hexagonal Hf1 N4 Nb3 [P-6m2, hexagonal]
functional: PET-MAD-S 1.6 (machine-learned potential)
unit cell volume (8 atoms): 87.04 Å³